Simulation summary

[r²SCAN] Mg2Cu2Ga3 (No. 12): maximum ρλ over the transport axes = 13.7 ×10⁻¹⁶ Ω m²
[r²SCAN] MnCoSn (No. 59): maximum ρλ over the transport axes = 88.7 ×10⁻¹⁶ Ω m²
[r²SCAN] Ta3Ru4Sn (Pmmm): maximum ρλ over the transport axes = 35.4 ×10⁻¹⁶ Ω m²
[r²SCAN] Ti6MnAl2 (No. 189): maximum ρλ over the transport axes = 42.8 ×10⁻¹⁶ Ω m²
[r²SCAN] V4C3As (No. 194): maximum ρλ over the transport axes = 14.0 ×10⁻¹⁶ Ω m²
[r²SCAN] YCu2Zn5 (No. 71): maximum ρλ over the transport axes = 12.5 ×10⁻¹⁶ Ω m²
[r²SCAN] Ba2PdGe (No. 38): maximum ρλ over the transport axes = 112 ×10⁻¹⁶ Ω m²
[r²SCAN] Sc2Ge (No. 129): maximum ρλ over the transport axes = 37.3 ×10⁻¹⁶ Ω m², transport spin polarization = -2 %
[r²SCAN] Fe4Co (C2/m): maximum ρλ over the transport axes = 11.5 ×10⁻¹⁶ Ω m², transport spin polarization = 68 %
[r²SCAN] K3Au5In (No. 74): maximum ρλ over the transport axes = 52.0 ×10⁻¹⁶ Ω m²
[r2SCAN+rVV10] Ba2PtSb2 (C2/m): maximum ρλ over the transport axes = 202 ×10⁻¹⁶ Ω m²
[r²SCAN] Zr3Al5 (Cmcm): maximum ρλ over the transport axes = 29.6 ×10⁻¹⁶ Ω m²
[r²SCAN] Sr2Au2Zn3 (No. 12): maximum ρλ over the transport axes = 21.6 ×10⁻¹⁶ Ω m²
[r²SCAN] La11Rh4Ga9 (No. 65): maximum ρλ over the transport axes = 45.8 ×10⁻¹⁶ Ω m²
[r2SCAN+rVV10] Y6Te2S (No. 12): maximum ρλ over the transport axes = 52.4 ×10⁻¹⁶ Ω m²
[r²SCAN] Hf2Ni2Cu (No. 71): maximum ρλ over the transport axes = 22.1 ×10⁻¹⁶ Ω m²
[r²SCAN] DyOs2 (No. 194): maximum ρλ over the transport axes = 12.4 ×10⁻¹⁶ Ω m²
[r²SCAN] Sc2Rh5BeB2 (P4/mbm): maximum ρλ over the transport axes = 21.1 ×10⁻¹⁶ Ω m²
[r²SCAN] Hf5O2N5 (Cm): maximum ρλ over the transport axes = 121 ×10⁻¹⁶ Ω m²
[r²SCAN] CaY2Ga2 (P4/mbm): maximum ρλ over the transport axes = 53.9 ×10⁻¹⁶ Ω m², transport spin polarization = 13 %
[r²SCAN] Ta4Nb4W (No. 139): maximum ρλ over the transport axes = 8.36 ×10⁻¹⁶ Ω m²
[r²SCAN] Ag5Pb2O6 (No. 162): maximum ρλ over the transport axes = 78.4 ×10⁻¹⁶ Ω m²
[r2SCAN+rVV10] Sn8Sb4Te3 (No. 12): maximum ρλ over the transport axes = 29.3 ×10⁻¹⁶ Ω m²
[r²SCAN] Ti3Ni2Zn3 (P-62m): maximum ρλ over the transport axes = 18.7 ×10⁻¹⁶ Ω m²
[r²SCAN] SrRhPdSnSb (No. 129): maximum ρλ over the transport axes = 52.1 ×10⁻¹⁶ Ω m²
[r²SCAN] Ba2Au3As (No. 69): maximum ρλ over the transport axes = 151 ×10⁻¹⁶ Ω m²
[r²SCAN] La5Pt2O12 (No. 12): maximum ρλ over the transport axes = 653 ×10⁻¹⁶ Ω m², transport spin polarization = -99 %
[r²SCAN] Zr8C3Sb2N3 (No. 164): maximum ρλ over the transport axes = 38.5 ×10⁻¹⁶ Ω m²
[r2SCAN+U] CuMg6CoO8 (P4/mmm): maximum ρλ over the transport axes = 714 ×10⁻¹⁶ Ω m², transport spin polarization = 99 %
[r2SCAN+rVV10] Ag2BiGeSe4 (No. 31): maximum ρλ over the transport axes = 372 ×10⁻¹⁶ Ω m²
[r²SCAN] La5PdGa2 (No. 55): maximum ρλ over the transport axes = 44.5 ×10⁻¹⁶ Ω m²
[r²SCAN] Y2PdZn7 (No. 115): maximum ρλ over the transport axes = 16.8 ×10⁻¹⁶ Ω m²